First-principles data

We ran DFT-r2SCAN on the 121Sb Mössbauer resonance in tetragonal strontium nickel platinum antimonide Sr2NiPt4Sb3 in P-4m2, #115 and found that its average isomer shift relative to InSb is 1.78 mm/s. When the 121Sb Mössbauer resonance in hexagonal barium copper silver antimonide Ba2CuAgSb2 in P-6m2, #187 is calculated with r2SCAN+rVV10, the average isomer shift relative to InSb is 1.52 mm/s. When the 121Sb Mössbauer spectrum of BaSr2Al2Sb4 in C2/m is calculated with r2SCAN+rVV10, the average isomer shift relative to InSb is 0.56 mm/s. When the 121Sb Mössbauer resonance in tetragonal lanthanum aluminum antimonide La2AlSb4 in P-4m2, #115 is calculated with r2SCAN+rVV10, the average isomer shift relative to InSb is 0.05 mm/s.